When ZnCd<sub>4</sub>S<sub>2</sub>Se<sub>3</sub> (#44) is calculated with DFT-r2SCAN, the unit cell volume is 522.4 Å³ and the number of formula units Z is 2. When MgCdI<sub>4</sub> (#10) is calculated with HSE06+D3, the conventional cell volume is 218.8 Å³ and the number of formula units Z is 1. We ran PET-MAD-S 1.6 (machine-learned potential) on Pd3Ag2Hg2 (C2/c) and found that its volume of the unit cell is 480.0 Å³ and its number of atoms in the cell is 28. When VW<sub>4</sub>Ge<sub>3</sub> (#140) is calculated with DFT-r2SCAN, the volume of the unit cell (32 atoms) is 471.0 Å³ and the volume per atom is 14.72 Å³. When ZrMg2Ga (I4/mmm) is calculated with r2SCAN+D3(BJ)-ATM, the volume of the conventional unit cell is 161.6 Å³ and the number of atoms in the cell is 8. We ran DFT-r2SCAN on magnesium orthogermanate (#74) and found that its volume of the conventional unit cell is 573.7 Å³ and its number of atoms in the cell is 56. We ran r2SCAN+U on BaPb<sub>2</sub>Co<sub>3</sub>Ge<sub>3</sub>O<sub>12</sub> (#173) and found that its unit-cell volume is 656.0 Å³ and its number of formula units Z is 2. We ran DFT-r2SCAN on C15 CaIr2 (Fd-3m) and found that its volume of the conventional unit cell is 427.0 Å³, its number of atoms in the cell is 24 and its volume per atom is 17.79 Å³. When Tl2Cu2SnS4 (Ibam) is calculated with DFT-r2SCAN, the unit cell volume is 826.9 Å³ and the number of formula units Z is 4. We ran DFT-r2SCAN on HfPtGa<sub>5</sub> (#123) and found that its conventional cell volume is 120.4 Å³ and its number of atoms in the cell is 7. We ran PET-OMAD-S (machine-learned potential) on NbIr<sub>5</sub>Al<sub>4</sub> (#123) and found that its conventional cell volume (10 atoms) is 138.1 Å³ and its volume per atom is 13.81 Å³. When Mg<sub>2</sub>Ti<sub>3</sub>Ag (#123) is calculated with DFT-r2SCAN (remark: doubtful), the cell volume (6 atoms) is 112.4 Å³. We ran DFT-r2SCAN on LuNiCd<sub>4</sub> (#63) and found that its unit-cell volume is 490.3 Å³, its number of formula units Z is 4 and its volume per atom is 20.43 Å³. We ran PET-MAD-S 1.6 (machine-learned potential) on strontium metaphosphate (#12) and found that its unit cell volume is 200.2 Å³, its number of atoms in the cell is 18 and its volume per atom is 11.12 Å³. When Sn3(PO4)F3 (R3) is calculated with DFT-r2SCAN, the unit cell volume (hexagonal axes) is 574.2 Å³, the number of atoms in the cell is 33 and the volume per atom is 17.40 Å³. When ordered Hg<sub>0.5</sub>Cd<sub>0.5</sub>S (#122) is calculated with r2SCAN+rVV10, the unit cell volume is 405.0 Å³ and the number of atoms in the cell is 16.